Computed values

- L12 CuPd3: MEAM (force field) cell volume 55.19 Å³, number of atoms in the cell 4
- Nb3Cr8Zn [P3m1]: HISS unit cell volume 157.4 Å³, number of atoms in the cell 12
- TlZr3Te2 [P4/mmm]: r²SCAN conventional cell volume 158.9 Å³, number of formula units Z 1
- IrSi2 [Fm-3m]: r²SCAN unit cell volume (12 atoms) 183.0 Å³
- Rb2SnHg2Te4 [C2/m]: HSEsol unit cell volume (18 atoms) 632.6 Å³
- wurtzite InP: HSE unit cell volume 102.6 Å³, number of formula units Z 2, volume per atom 25.65 Å³
- CaBi2Ta2O9 [C2/m]: r²SCAN conventional cell volume (Z = 2) 383.9 Å³
- La2Pd6In [P-3m1]: r²SCAN volume of the conventional unit cell (9 atoms) 180.5 Å³, volume per atom 20.06 Å³